Computed values

When Ca₂YWO₆ (space group C2/m, no. 12) is calculated with HSE06 hybrid DFT, the maximum absolute site-projected moment within W spheres is 0.42 μB.
We ran HSE06 hybrid DFT on Ag3Cl8 (space group C2/m) and found that its maximum absolute site-projected moment within Ag spheres is 0.38 μB and its maximum absolute site-projected moment within Cl spheres is 0.23 μB.
We ran HSE06 hybrid DFT on NiMn₅(PO₄)₆ (space group R3, no. 146) and found that its maximum absolute site-projected moment within Mn spheres is 4.35 μB and its maximum absolute site-projected moment within Ni spheres is 1.73 μB.
We ran HSE06 hybrid DFT on CaCoP₄O₁₂ (space group C2/c, no. 15) and found that its maximum absolute site-projected moment within Co spheres is 2.66 μB.
When CuRh₅S₈ (space group F-43m, no. 216) is calculated with HSE06 hybrid DFT, the maximum absolute site-projected moment within Rh spheres is 1.05 μB.
We ran HSE06 hybrid DFT on ZnVCl₄ (space group P2/m, no. 10) and found that its maximum absolute site-projected moment within V spheres is 2.48 μB.
When Ca₃Cd₃CoO₈ (space group R-3m, no. 166) is calculated with HSE06 hybrid DFT, the maximum absolute site-projected moment within Co spheres is 1.17 μB.
We ran HSE06 hybrid DFT on NaAg₂NiCl₆ (space group P1, no. 1) and found that its maximum absolute site-projected moment within Ni spheres is 1.70 μB, its maximum absolute site-projected moment within Ag spheres is 0.36 μB and its maximum absolute site-projected moment within Cl spheres is 0.17 μB.